We ran r2SCAN+rVV10 on a film of TaN(11-20) (P-6m2) on ferroelectric orthorhombic HfO2(210) and found that its minimum interfacial distance is 1.98 Å and its interfacial dipole energy is 1.55 eV.

We ran r2SCAN+rVV10 on Ba2Cd2As3 (C2/m, #12) (remark: without LO-TO splitting) and found that its highest phonon wavenumber at q = 0 (without LO–TO splitting) is 234 1/cm.

We ran r2SCAN+D4 on La6Ge(OH)2As4 (R-3m, #166) (spin-restricted) and found that its cell volume per atom is 25 Å3/atom.

When CsKSn2Sb2 (P3m1, #156) is calculated with r2SCAN+rVV10, the n(Sn 5p) per atom summed over filled states is 2.6, the centre of gravity of the occupied Sn 5p states with respect to the top of the valence band is -2.60 eV, the n(Sb 5s) per atom summed over filled states is 1.7, the centre of gravity of the occupied Sb 5s states with respect to the top of the valence band is -9.26 eV, the n(Sb 5p) per atom summed over filled states is 3.7 and the centre of gravity of the occupied Sb 5p states with respect to the top of the valence band is -2.53 eV.